Computed values

| Formula | Symmetry | Theory | Remark | Result |
|---|---|---|---|---|
| Ba1 Cu1 Se3 Y1 | Cmcm, no. 63 | HSE06+SOC | - | undoped carriers of each sign (900 K) 1.5e+15 per cm³ |
| Cu1 Ga1 Hg2 Se4 | I-42m, no. 121 | r2SCAN+SOC | The undoped crystal's own electrons and holes change the coefficient by 10 μV/K or more up to 10¹⁹ per cm³ at 300 K, up to 10²⁰ at 600 K and up to 10²⁰ at 900 K, and the second set's often at heavier doping and lower temperature too. Those values, of which some even have their sign reversed, hang on the gap, and on giving electrons and holes the same relaxation time. r2SCAN can close a real gap | undoped carriers of each sign (300 K) 1.5e+18 per cm³; undoped carriers of each sign (600 K) 5.9e+18 per cm³; undoped carriers of each sign (900 K) 1.5e+19 per cm³ |
| pyrostilpnite silver thioantimonite | - | r2SCAN+SOC | - | undoped carriers of each sign (900 K) 8.9e+15 per cm³ |
| Al2CO | R-3m | r2SCAN+SOC | The undoped crystal's own electrons and holes change the coefficient by 10 μV/K or more up to 10¹⁸ per cm³ at 900 K, and the second set's often at heavier doping and lower temperature too. Those values hang on the gap, and on giving electrons and holes the same relaxation time. r2SCAN usually makes a gap too narrow. HSE06 gives these bands a gap of 1.76 eV | undoped carriers of each sign (900 K) 4.4e+16 per cm³ |
| Fe1 Pt1 Sn2 Ta2 | I-42d, no. 122 | r2SCAN+SOC | The undoped crystal's own electrons and holes change the coefficient by 10 μV/K or more up to 10¹⁹ per cm³ at 900 K, and the second set's often at heavier doping and lower temperature too. Those values hang on the gap, and on giving electrons and holes the same relaxation time. HSE06 gives these bands a gap of 1.33 eV | undoped carriers of each sign (600 K) 2.3e+16 per cm³; undoped carriers of each sign (900 K) 1e+18 per cm³ |
| Ca2ZnP2 | Cmc21 | r2SCAN+SOC | - | undoped carriers of each sign (600 K) 1.4e+14 per cm³; undoped carriers of each sign (900 K) 2.1e+16 per cm³ |
| Hf1 Mg1 N2 | I41/amd, no. 141 | HSE06+SOC | - | undoped carriers of each sign (900 K) 9.2e+14 per cm³ |
| Na1 Nb1 Se2 | P63/mmc, no. 194 | r2SCAN+SOC | The undoped crystal's own electrons and holes change the coefficient by 10 μV/K or more up to 10¹⁸ per cm³ at 600 K and up to 10¹⁹ at 900 K, and the second set's often at heavier doping and lower temperature too. Those values hang on the gap, and on giving electrons and holes the same relaxation time. r2SCAN usually makes a gap too narrow. HSE06 gives these bands a gap of 0.97 eV | undoped carriers of each sign (600 K) 1.3e+17 per cm³; undoped carriers of each sign (900 K) 2.6e+18 per cm³ |
| ZrS2 (zirconium(IV) sulfide) | R-3m, no. 166 | HSE06+SOC | - | undoped carriers of each sign (900 K) 1.2e+16 per cm³ |
| Li8 Pb3 | R-3m, no. 166 | r2SCAN+SOC | The undoped crystal's own electrons and holes change the coefficient by 10 μV/K or more up to 10²⁰ per cm³ at 300 K, up to 10²¹ at 600 K and up to 10²¹ at 900 K, and the second set's often at heavier doping and lower temperature too. Those values hang on the overlap, and on giving electrons and holes the same relaxation time. r2SCAN can close a real gap. HSE06 gives these bands no gap | undoped carriers of each sign (300 K) 3e+21 per cm³; undoped carriers of each sign (600 K) 3e+21 per cm³; undoped carriers of each sign (900 K) 3e+21 per cm³ |
| Ca1 Sn4 Te5 | I4/mmm, no. 139 | HSE06+SOC | - | undoped carriers of each sign (300 K) 6.8e+15 per cm³; undoped carriers of each sign (600 K) 6.1e+17 per cm³; undoped carriers of each sign (900 K) 4.5e+18 per cm³ |
| AgAlSiTe4 | I-4 | HSE06+SOC | - | undoped carriers of each sign (900 K) 3.5e+15 per cm³ |